Calculated properties

* tetragonal Ba4Fe2S4I5 in I4/m: HSE calculated band gap 2.4 eV
* Au8Ga in Immm: r²SCAN absorption of a small sphere in water (400 to 700 nm) 28 μm²/μm³, absorption of a small sphere in water (700 to 1350 nm) 1.7 μm²/μm³
* monoclinic NaSr2ReN4 in P21/m: r²SCAN volume 16 Å³ per atom
* tetragonal Sr2LaGaO in P4/mmm: r2SCAN+rVV10 resistivity times mean free path along worst axis 137 ×10⁻¹⁶ Ω m²
* orthorhombic PdNiAuIn in Pmmm, biaxially strained by -3% in the (001) plane: SevenNet-0 (machine-learned potential) (remark: doubtful: it relaxed to a cell whose proportions differ from the given one's by over 8%) energy relative to the unstrained cell 15.20 meV/atom, mean in-plane stress, positive in tension -5.549 GPa
* tetragonal MgF2(101) covered by InSe(0001) (P63/mmc): r2SCAN+rVV10 work of separation 0.220 J/m², shortest distance across 2.97 Å, interface dipole -0.326 eV
* Y3Si5/InP(110) Schottky junction: r2SCAN with HSE06 band edges (remark: this method failed a lab check: a barrier's change between two contacts on one III–V crystal; this method failed a lab check: a barrier's change between two nitrides or other such compounds on Si or Ge) electron barrier -0.07 eV, hole barrier 1.41 eV
* BiI3-type ferric chloride, for T = 600 K: r2SCAN+U+rVV10 lattice thermal conductivity 1.6 W/(m K), isotopically pure lattice thermal conductivity 1.6 W/(m K), lattice thermal conductivity in 100 nm grains 1.4 W/(m K), lattice thermal diffusivity 0.92 mm²/s, isochoric heat capacity 1.76 MJ/(m³ K), heat capacity weighted anharmonic linewidth percent of frequency 6.5
* cubic TiNiSb in F-43m: r²SCAN mean spins with what they induce (Ti) 0.57 μB
* GeAsP in P21: r2SCAN+rVV10 (remark: without LO-TO splitting) highest zone-center phonon frequency 373 cm⁻¹
* monoclinic K2Zn2STeSe in Cm: r²SCAN (remark: doubtful: it includes the strain energy of another functional's geometry) formation energy -1.1 eV per atom
* Sr2Bi2O2S3 in C2/m, holes: r2SCAN + SOC highest power factor over relaxation time (300 K) 8.4 ×10¹⁰ W/(m K² s), highest power factor over relaxation time (600 K) 26 ×10¹⁰ W/(m K² s), highest power factor over relaxation time (900 K) 43 ×10¹⁰ W/(m K² s)
* InSe(0001) (P-6m2) covered by rhombohedral Ba2NF(0001): r2SCAN+rVV10 work of separation 0.45 J/m², shortest distance across 3.11 Å, interface dipole -1.57 eV
* pyrite-type silica: r2SCAN+D4 static dielectric constant 14 [lab value: SiO2 (amorphous, fused silica): static permittivity 3.75 (293 K)]
* triclinic AgAuCF6 in P-1: a learned potential, harmonic, on a structure that the potential relaxed and DFT didn't lowest optical phonon at Γ (negative if imaginary) by a learned potential 4 cm⁻¹, highest phonon at Γ without the LO shift by a learned potential 1352 cm⁻¹, lowest phonon among the waves that double the cell (negative if imaginary) by a learned potential 1 cm⁻¹, top of the phonon spectrum by a learned potential 1352 cm⁻¹
* hexagonal MoTe2(0001)/trigonal SrGeTeO6(11-20) interface, fit 2: r2SCAN+rVV10 with HSE06 band edges valence offset (film less substrate) 3.60 eV, conduction offset (film less substrate) -0.438 eV
* cubic RaPo in Fm-3m, temperature: 300: Boltzmann equation in r2SCAN mean lattice thermal conductivity in r2SCAN at 300 K 5.04 W/(m K), lattice thermal conductivity in its worst direction at 300 K by the Boltzmann equation in r2SCAN 5.04 W/(m K), ratio of the best direction's lattice thermal conductivity to the worst's at 300 K by the Boltzmann equation in r2SCAN 1.00, mean width of the phonons, as a share of their frequency, at 300 K by the Boltzmann equation in r2SCAN 1.10 %, share of the lattice thermal conductivity that is tunnelling between modes at 300 K by the Boltzmann equation in r2SCAN 1.00 %
* tetragonal Ti2ZnGa in P4/mmm: r²SCAN shear modulus 72 GPa
* orthorhombic VCoNiIr in Pmmm: r2SCAN + SOC orbital moments (spins along b, Co) 0.068 μB, orbital moments (spins along c, Co) 0.066 μB
* wurtzite AlN in P63mc, Ge on Al's site next to Y on Al's site: HSE (remark: the host may rearrange around Ge_Al–Y_Al(-1)) metastable transition level above valence band (0/-1) 4.34 eV, metastable transition level below conduction band (0/-1) 1.25 eV
* orthorhombic Ti2TaVGe2 in Immm: r²SCAN density 8.241 g/cm³, mean distance to the nearest neighbour 2.618 Å, lattice constant a 3.492 Å, lattice constant b 3.872 Å, lattice constant c 14.09 Å, mean distance from the Ti site to its 5 nearest neighbours 2.650 Å
* TlBF4 in Pnma: r²SCAN electronic permittivity 2.30, ionic permittivity 6.84, refractive index 1.52, birefringence 0.005, reflectance below the gap 0.042, electronic polarisability 6.65 Å³ per formula unit
* orthorhombic SrCaPbZr3O9 in Pnma: HSE calculated band gap 4.5 eV
* monoclinic zirconium tetrafluoride (ZrF4) in P21/c, interstitial lithium (Li_i): DD-RSH-CAM (remark: further charges may be stable) transition level above valence band (+1/0) 9.65 eV, transition level below conduction band (+1/0) 1.54 eV
* monoclinic titanium trifluoride (TiF3) in C2/c: r2SCAN+U shifted to the HSE06 gap refractive index at long wavelengths 1.56, electronic permittivity 2.44, refractive index at 589 nm 1.61, birefringence at long wavelengths 0.027, birefringence at 589 nm 0.039, onset of direct absorption at 1 per μm 3.02 eV
* orthorhombic Mg3ZrRh3 in Cmmm: r²SCAN calculated band gap 0.0 eV
* tetragonal Sr4Sn3O10 in I4/mmm, biaxially strained by +0.8% in the (100) plane: r²SCAN volume 14 Å³ per atom
* rhombohedral Ti2Co3Ir in R-3m, shear strain of +1.12% between the [11-20] and [0001] directions: GGA-PBEsol density of states within about 0.2 eV of the Fermi level 1.373 states/eV per atom, energy relative to the unstrained cell 0.587 meV/atom, shear stress 1.327 GPa
* monoclinic PdNb2S6 in C2/m, biaxially strained by +2.4% in the (010) plane: BEEF-vdW calculated band gap 0.0 eV
* orthorhombic potassium pentafluorobismuthate(III) (K2BiF5) in Pnma: r²SCAN shear modulus 14.3 GPa, Young's modulus 37.0 GPa, Poisson ratio 0.29, density 4.56 g/cm³, hydrostatic bulk modulus 28.4 GPa, universal anisotropy index 0.66
* monoclinic BaBi2B4O10 in P21/c, vacancy on the oxygen sublattice (V_O), crystallographic site 4e, x/a = 0.44, y/b = 0.12, z/c = 0.41: HSE (remark: further charges may be stable) transition level above valence band (+2/+1) 2.65 eV, transition level below conduction band (+2/+1) 2.05 eV, transition level above valence band (+1/0) 2.74 eV, transition level below conduction band (+1/0) 1.96 eV
* YAsP4 in P21/m: r²SCAN rms displacement along one axis at 298 K (Y) 0.081 Å, rms displacement along one axis at 298 K (As) 0.086 Å, rms displacement along one axis at 298 K (P) 0.084 Å